First-principles data

Within r2SCAN, AlB₂N₂P (space group I4̄m2, #119) (pressure: 5 GPa) is found to have a lowest q = 0 optical phonon frequency ν_opt (minus sign if imaginary) of 290.2 cm-1, a lattice thermal conductivity (κxx + κyy + κzz)/3 at room temperature of 70.35 W m-1 K-1, a κ_lat ⊥ c at room temperature of 80.18 W m-1 K-1 and an isotopically pure lattice thermal conductivity κ_pure at room temperature, averaged over x, y and z of 72.60 W m-1 K-1.